First-principles data

## NaCaCdSb (space group F-43m)
r2SCAN results
unit cell volume (16 atoms): 436.1 Å³
volume per atom: 27.25 Å³

## Ba2Mn3As2O2 (space group No. 119)
r2SCAN results
unit cell volume (Z = 2): 353.4 Å³
volume per atom: 19.64 Å³

## WTiSi3C5 (space group No. 156)
optB88-vdW results
unit cell volume: 115.8 Å³
number of formula units Z: 1

## TiNbSi2 (space group Immm)
PBEsol results
unit cell volume (8 atoms): 118.8 Å³
volume per atom: 14.85 Å³